Ti2MoIr [No. 123] by DFT (r2SCAN) => absorption of a small sphere in water (400 to 700 nm) 9.7 μm²/μm³, absorption of a small sphere in water (700 to 1350 nm) 4.0 μm²/μm³